Q: What does PBE+D3(BJ) give for ordered Hf₀.₆Zr₀.₄S₂ [C2/m]?
A: The unit cell volume is 648.7 Å³ and the number of atoms in the cell is 30.

Q: What does r²SCAN give for P₂ScZr [I4₁/amd]?
A: The unit-cell volume is 297.1 Å³ and the number of formula units Z is 4.